DFT results

ScMnCl<sub>5</sub> in C2/c / HISS (remark: other calculations of this phase find no net moment) / total spin moment 5.00 μB/formula unit
CoV in Pm-3m / HSE06 hybrid DFT / total spin moment 2.02 μB/formula unit
Ge<sub>4</sub>Se<sub>3</sub>S in Pmn2<sub>1</sub> / HSE06 hybrid DFT / total spin moment 0.00 μB/formula unit
Zr<sub>5</sub>CoSb<sub>3</sub> in P6<sub>3</sub>/mcm / GGA-PBEsol / total spin moment 0.00 μB/formula unit
Lu2WO6 in Aea2 / HSE06 hybrid DFT / total spin moment 0.00 μB/formula unit
Zr<sub>6</sub>Cr<sub>3</sub>Ir<sub>2</sub>Pt in Cmmm / AM05 (remark: another spin order may be lower) / total spin moment 2.58 μB/formula unit
Sn<sub>2</sub>ZrMo<sub>2</sub>S<sub>10</sub> in P-3m1 / DFT-LDA / total spin moment 0.00 μB/formula unit
Ni<sub>3</sub>IrO<sub>5</sub> in C2/m / r2SCAN+U / total spin moment 0.00 μB/formula unit